Calculated properties

We ran PBE on Ge2SeTe in R-3m and found that its volume of the unit cell (hexagonal axes) is 302.3 Å³ and its number of formula units Z is 3.
We ran r²SCAN on WNb2Si6 in C222 and found that its volume of the unit cell is 254.2 Å³, its number of atoms in the cell is 18 and its volume per atom is 14.12 Å³.
When MoOF3 in P21/c is calculated with r²SCAN, the volume of the unit cell (20 atoms) is 284.2 Å³.
When Ni3CoFe6 in Amm2 is calculated with SOGGA, the volume of the unit cell (20 atoms) is 214.0 Å³ and the volume per atom is 10.70 Å³.
When CrGaF6 in R-3 is calculated with r²SCAN, the volume of the unit cell (hexagonal axes, 24 atoms) is 278.6 Å³ and the volume per atom is 11.61 Å³.
We ran r²SCAN on Nb3Ag2AsS6 in Amm2 and found that its volume of the unit cell is 462.0 Å³ and its number of formula units Z is 2.
We ran r²SCAN on W2Bi2O9 in Pbcn and found that its volume of the unit cell (Z = 4) is 707.2 Å³ and its volume per atom is 13.60 Å³.
We ran WC on Ti3Ge in Cmcm and found that its volume of the unit cell (16 atoms) is 248.0 Å³.
When FeV5 in Cmmm is calculated with MACE-MPA-0 (machine-learned potential), the volume of the unit cell (Z = 2) is 154.4 Å³.
We ran PET-OMat-S (machine-learned potential) on FeV2 in P-3m1 and found that its volume of the unit cell (6 atoms) is 72.95 Å³.
We ran LDA on WMoS4 in P-6m2 and found that its volume of the unit cell is 101.9 Å³ and its number of formula units Z is 1.
When Ga2Ru2V3 in R-3m is calculated with PET-OMAD-S (machine-learned potential), the volume of the unit cell (hexagonal axes, Z = 3) is 279.2 Å³.
We ran PBEsol on CaCuAs in P-62m and found that its volume of the unit cell is 163.6 Å³ and its number of formula units Z is 3.
When SbTeI in C2/m is calculated with rev-vdW-DF2, the volume of the unit cell is 425.6 Å³ and the number of formula units Z is 4.
When zinc-blende cobalt mononitride is calculated with PBEsol, the volume of the unit cell (8 atoms) is 73.97 Å³.
When LiNa2SbO4 in P-6m2 is calculated with MACE-MPA-0 (machine-learned potential), the volume of the unit cell is 107.3 Å³ and the number of formula units Z is 1.
We ran MS2 on Ga3Co in P4_2/mnm and found that its volume of the unit cell (16 atoms) is 242.2 Å³ and its volume per atom is 15.14 Å³.
When Al5CoPd3Pt in Pmm2 is calculated with r²SCAN, the volume of the unit cell (10 atoms) is 137.3 Å³.
When ScPb2SbO6 in Fm-3m is calculated with SevenNet-l3i5 (machine-learned potential), the volume of the unit cell (Z = 4) is 548.3 Å³.
We ran HSE06 on Bi3AgS5 in C2/m and found that its volume of the unit cell (36 atoms) is 905.8 Å³.
When GaW4C2As in P-6m2 is calculated with SOGGA, the volume of the unit cell (Z = 1) is 104.7 Å³ and the volume per atom is 13.09 Å³.
We ran PBEsol on AcNaS2 in I4_1/amd and found that its volume of the unit cell (16 atoms) is 431.8 Å³ and its volume per atom is 26.99 Å³.
When Pt3Ti3Ge2C in I-4m2 is calculated with PET-OMAD-S (machine-learned potential), the volume of the unit cell (Z = 2) is 291.4 Å³.
When Ta16NiBa7O48 in Cm is calculated with B3LYP, the volume of the unit cell is 2288 Å³ and the number of formula units Z is 2.
We ran HSE06 on Zn2CdSe3 in P3m1 and found that its volume of the unit cell is 150.2 Å³, its number of atoms in the cell is 6 and its volume per atom is 25.03 Å³.
We ran MACE-MPA-0 (machine-learned potential) on goethite (HFeO2) and found that its volume of the unit cell is 146.2 Å³ and its number of atoms in the cell is 16.
When MoCdTe2 in R-3c is calculated with r2SCAN+rVV10, the volume of the unit cell (hexagonal axes, Z = 36) is 4097 Å³.
We ran MACE-MPA-0 (machine-learned potential) on BaSrTi2O6 (BST 50/50) in Cm and found that its volume of the unit cell (20 atoms) is 258.0 Å³.
We ran PBEsol on Ag2InGaF6 in C2/m and found that its volume of the unit cell is 271.6 Å³, its number of formula units Z is 2 and its volume per atom is 13.58 Å³.
When La4C5Cl2 in C2/m is calculated with r²SCAN, the volume of the unit cell is 914.8 Å³ and the number of atoms in the cell is 44.
When PbAuZr in P-6m2 is calculated with HSE06, the volume of the unit cell (6 atoms) is 130.1 Å³ and the volume per atom is 21.69 Å³.
When ZrKRbCl6 in I-4 is calculated with PET-OMAD-S+D3(BJ) (machine-learned potential), the volume of the unit cell is 470.4 Å³ and the number of atoms in the cell is 18.